* orthorhombic Ba2GeS2Se2 in Ama2, orthorhombic: PBEsol, with HSE06's band energies ambipolar mobility 19 cm²/Vs